Simulation summary

At the GGA-PBE level, CrOCl [Pmmn] (remark: from a calculation that gave no moduli) shows a C11 of 124 GPa, a C12 of 20.7 GPa, a C13 of 0.9 GPa, a C33 of 2.5 GPa, a C44 of 0.4 GPa and a C66 of 39.0 GPa.

According to HSE06+D3, bcc Li (remark: from a calculation that gave no moduli) has a C11 of 15.2 GPa, a C12 of 15.6 GPa, a C13 of 15.6 GPa, a C33 of 15.2 GPa, a C44 of 10.7 GPa and a C66 of 10.7 GPa. When it is measured, the C11 is 13.4 GPa (bcc, single crystal, 195 K, adiabatic), the C12 is 11.44 GPa (bcc, single crystal, 298 K) and the C44 is 8.8 GPa (A2, single crystal, 298 K, adiabatic).

At the GGA-PBEsol level, RbIBr₂ [P6₃/mmc, #194] shows a C11 of 8.47 GPa, a C12 of 6.15 GPa, a C13 of 7.07 GPa, a C33 of 15.00 GPa and a C44 of 0.01 GPa.

At the MACE-MPA-0 (machine-learned potential) level, TiTaFePt [F4̄3m, #216] shows a C11 of 144.5 GPa, a C12 of 188.6 GPa and a C44 of 24.89 GPa.